Simulation summary

- PtCu2 [P-3m1]: BLYP unit cell volume 42.32 Å³, number of formula units Z 1, volume per atom 14.11 Å³
- BaRhP (barium rhodium phosphide) [P213]: r²SCAN unit cell volume 274.6 Å³, number of atoms in the cell 12, volume per atom 22.88 Å³
- Ce3Pt3Bi4 [I-43d]: r²SCAN unit cell volume (40 atoms) 1030 Å³
- Si4SnGe3 [P-43m]: GFN1-xTB (tight binding) unit cell volume 191.8 Å³, number of formula units Z 1
- Hg2SnSiP4 [I-4]: r2SCAN+rVV10 unit cell volume 367.6 Å³, number of atoms in the cell 16
- PdPtSi [P-62m]: GGA-PBE unit cell volume (Z = 3) 132.1 Å³
- intermetallic Cs2HgSn [Cmcm]: HSE unit cell volume (16 atoms) 761.3 Å³
- MnPdNi2 [R3m]: GGA-PBEsol (remark: not the ground state) unit cell volume (hexagonal axes, Z = 3) 141.1 Å³, volume per atom 11.76 Å³